Computed values

DFT-r2SCAN run on tetragonal Rh6PdPt (space group P4/mmm, #123) finished: optical dielectric constant (real part, 633 nm) = -34, ε″(633 nm) = 30